Simulation summary

1. tetragonal Ba2ZnGe2OS6 (P-421m, tetragonal): DFT-r2SCAN average linear thermal expansion coefficient at 300 K 10.6 10⁻⁶/K, average linear thermal expansion coefficient between 300 and 1000 K 11.3 10⁻⁶/K, mean linear CTE at 300 K (full QHA) 11.1 10⁻⁶/K, Grüneisen parameter γ at 300 K 0.98, thermal pressure coefficient γV at 300 K 1.4 MPa/K, volumetric expansion from zero-point vibrations relative to the static lattice 0.48 % of volume
2. Ru2ZrSn (P4/mmm): DFT-r2SCAN absorption cross section per unit volume of a small sphere in water from 400 to 700 nm 7.3 μm²/μm³, absorption cross section per unit volume of a small sphere in water from 700 to 1350 nm 3.8 μm²/μm³
3. tetragonal Ti2Au2Zn (I4/mmm, tetragonal): DFT-r2SCAN site magnetic moment (max.) 0.51 μ_B, μ0M 0.00 T, magnitude of the spin polarisation P at the Fermi energy 0.00 %, magnetic energy difference ΔE = E_other − EFM (lowest-energy other order) -7 meV per magnetic atom
4. BiPO4 (I41/amd): DFT-r2SCAN CBM effective mass 1.10 m_0
5. Zn2V3O8 (P31c): r²SCAN+U theoretical band gap 1.1 eV
6. YPdAg (Pnma): r²SCAN+rVV10 plasma frequency along the a axis 4.04 eV, intraband plasma frequency for b-axis polarisation 4.00 eV, ωp,c 3.46 eV, largest plasma energy ħω_p along any direction 4.04 eV
7. monoclinic Ag2Cu3PdSn2 (Pm, monoclinic): PET-OMat-S (machine-learned potential) (remark: without LO-TO splitting) highest phonon wavenumber at q = 0 (without LO–TO splitting) 182 1/cm
8. monoclinic NaSi5As2 (C2/m, monoclinic): DFT-r2SCAN density 2.92 g/cm³, atomisation energy per atom 3.95 eV atom⁻¹